| Formula | Symmetry | Method | Constant-volume heat capacity (Cv, 50 K) [J/(mol K)] | Constant-volume heat capacity (Cv, 100 K) [J/(mol K)] | Constant-volume heat capacity (Cv, 200 K) [J/(mol K)] | Constant-volume heat capacity (Cv, 298 K) [J/(mol K)] | Constant-volume heat capacity (Cv, 600 K) [J/(mol K)] | Constant-volume heat capacity (Cv, 1000 K) [J/(mol K)] |
|---|---|---|---|---|---|---|---|---|
| trigonal Y<sub>6</sub>NiSi<sub>2</sub>S<sub>14</sub> | P3 | r²SCAN | 110 | 288 | 451 | 511 | 557 | 568 |
| TlFeBr3 | Pnma | r²SCAN+U+rVV10 | 69.0 | 103.0 | 118.5 | 122.0 | 124.0 | 124.5 |